We ran r²SCAN on the point defect Heᵢ in Na₂O₉Ti₄ (space group C2/m) and found that its interstitial helium binding energy is -0.61 eV, its relaxation volume of one He interstitial is 4.7 Å3 and its Δμ_tot of the cell upon incorporation of a single He atom is 0.00 μ_B.